Calculated properties

According to r2SCAN+rVV10, I4/mmm WSi2(110) on Fm-3m Be2C(111) has a shortest distance across of 2.11 Å and an interface dipole of 1.09 eV.

At the r2SCAN+rVV10 with HSE06 band edges level, GaSe(0001) (P63/mmc) covered by Cs2SnCl6(111) (Fm-3m) shows a valence offset (film less substrate) of -2.42 eV and a conduction offset (film less substrate) of -0.29 eV.

At the r2SCAN + SOC level, As2CaCuMn [I-4m2] shows an orbital moments (spins along c, As) of 0.002 μB.

According to r2SCAN+U, BaCaF7Fe [P2/c] (at 300 kelvin) has a cubic forces at classical thermal displacements percent of harmonic of 21, a four phonon percent of heat carrying phonons scattering of 21 and a tunnelling percent of conductivity of 51.

According to DFT-PBEsol, As2Ga4GeSe [I-42m] has a lowest optical phonon at the zone centre (negative if imaginary) of 67.52 cm⁻¹.

At the DFT-HSE06 level, the random-alloy phase of Sr0.375Ba0.625Cu2O2 [I41/amd] shows a calculated band gap of 2.78 eV.

According to DFT (LDA), EuGe2-type barium silicide (2 GPa) (remark: doubtful) has a mean Fermi velocity of 5.861 10⁵ m/s.

At the r2SCAN+rVV10 level, InN(11-20) (P63mc) covered by Cu2ZnGeTe4(001) (I-4) shows a work of separation of 1.34 J/m² and a shortest distance across of 1.85 Å.

At the DFT-r2SCAN level, Ba3O9SnTa2 [P-3m1] shows an electron effective mass of 2.40 electron masses.

At the DFT-r2SCAN level, CaC2O4 (calcium ethanedioate) [Pmna] shows a field gradient Vzz (Ca) of 1.33 ×10²¹ V/m², a field gradient's asymmetry (Ca) of 0.75, a quadrupole coupling size (Ca) of 1.31 MHz and a highest NQR line (Ca) of 0.264 MHz.

According to DFT-r2SCAN, the RuY2Zn4(001) surface [P4/nmm] (outermost layer a half-occupied layer of Y, subsurface Y) has a surface energy of 1.35 J/m².

According to r2SCAN+rVV10, GaPSSe3 [P1] (at 300 kelvin) has a median free path (heat carriers) of 52 nm, a median speed (heat carriers) of 2.1 km/s and a median lifetime (heat carriers) of 24 ps.

At the DFT-HSE06 level, As on Ga's site next to Cu on Ga's site in zinc-blende GaAs [F-43m] (remark: shallow levels aren't counted) shows a highest stable charge of 1 e and a lowest stable charge of -1 e.

At the DFT-PBEsol level, Cs3RbSe2 [P-4m2] shows an elastic Debye temperature of 112.2 K.

At the r2SCAN + SOC level, C7H3N4I [P21] shows a r2SCAN gap with the coupling of 2.75 eV.

At the r2SCAN and HSE06 level, Ba2Fe2LiN3 [C2/c] shows a static dielectric constant of 16.9.

At the r2SCAN+U+rVV10 level, sanguite (KCuCl3) [P21/c] shows a largest spin moment within a sphere of 0.58 μB and a best other order less best altermagnet of -7.9 meV per magnetic atom.

At the r2SCAN+rVV10 level, the spinel MgSe4Y2(110) surface (outermost layer a half-occupied layer of YSe2, subsurface YMgSe2) shows a calculated gap at face of 1.14 eV.

According to r2SCAN+rVV10, AsLaSe [P21/m] has a shear modulus of 43.6 GPa, a Young's modulus of 109 GPa, a Poisson ratio of 0.25, a density of 6.36 g/cm³, a hydrostatic bulk modulus of 71.4 GPa and a universal anisotropy index of 0.32.

According to r2SCAN shifted to the HSE06 gap, Cs3F6Sb [R3] has a refractive index at 589 nm (across c) of 1.59 and a refractive index at 589 nm (along c) of 1.57.

According to r2SCAN+rVV10, C6H8Br2N2Ni [P2/c] (at the lattice parameters of C6H8Cl2N2Ni) has an electron effective mass of 1.81 electron masses.

According to r2SCAN+U, Ni2O6SrTe [R3] has a vibrational free energy (50 K) of 65 meV/atom, a vibrational free energy (100 K) of 63 meV/atom, a vibrational free energy (200 K) of 54 meV/atom, a vibrational free energy (298 K) of 38 meV/atom, a vibrational free energy (600 K) of -49 meV/atom and a vibrational free energy (1000 K) of -220 meV/atom.

At the DFT-r2SCAN level, GeNi8Si7 [P-1] (at 300 kelvin) shows a frequency below which heat is carried in 100 nm grains (50%) of 84 cm-1 and a frequency below which heat is carried in 100 nm grains (90%) of 155 cm-1.

At the MACE-MPA-0 (machine-learned potential) level, O10Os9 [P-1] shows a bulk modulus of 165 GPa.